Computed values

With r2SCAN + SOC, we obtain for mobile holes (h⁺) in BiSb3Te6 (#160) (remark: The undoped crystal's own electrons and holes change the coefficient by 10 μV/K or more up to 10¹⁹ per cm³ at 300 K, up to 10¹⁹ at 600 K and up to 10²⁰ at 900 K, and the second set's often at heavier doping and lower temperature too. Those values hang on the gap, and on giving electrons and holes the same relaxation time. r2SCAN usually makes a gap too narrow. HSE06 gives these bands a gap of 0.13 eV) a thermopower S with 1e+18 carriers/cm³ at 300 K of 223 μV/K, a thermopower S with 1e+19 carriers/cm³ at 300 K of 259 μV/K and a thermopower S with 1e+20 carriers/cm³ at 300 K of 110 μV/K.
With r2SCAN + SOC, we obtain for mobile holes (h⁺) in MoW3Te2Se6 (#187) (remark: The undoped crystal's own electrons and holes change the coefficient by 10 μV/K or more up to 10¹⁸ per cm³ at 600 K and up to 10¹⁹ at 900 K, and the second set's often at heavier doping and lower temperature too. Those values, of which some even have their sign reversed, hang on the gap, and on giving electrons and holes the same relaxation time. r2SCAN usually makes a gap too narrow. HSE06 gives these bands a gap of 1.08 eV) a thermopower S with 1e+18 carriers/cm³ at 300 K of 604 μV/K, a thermopower S with 1e+19 carriers/cm³ at 300 K of 406 μV/K, a thermopower S with 1e+20 carriers/cm³ at 300 K of 206 μV/K and a thermopower S with 1e+21 carriers/cm³ at 300 K of 31 μV/K.
With HSE06 + SOC, we obtain for mobile holes (h⁺) in melilite-type Be2La2GeO7 a thermopower S with 1e+18 carriers/cm³ at 300 K of 607 μV/K, a thermopower S with 1e+19 carriers/cm³ at 300 K of 409 μV/K, a thermopower S with 1e+20 carriers/cm³ at 300 K of 219 μV/K and a thermopower S with 1e+21 carriers/cm³ at 300 K of 68 μV/K.
Calculations on mobile holes (h⁺) in chalcopyrite MgSiAs2 with HSE06 + SOC yield a thermopower S with 1e+18 carriers/cm³ at 300 K of 370 μV/K, a thermopower S with 1e+19 carriers/cm³ at 300 K of 196 μV/K, a thermopower S with 1e+20 carriers/cm³ at 300 K of 109 μV/K and a thermopower S with 1e+21 carriers/cm³ at 300 K of 60 μV/K.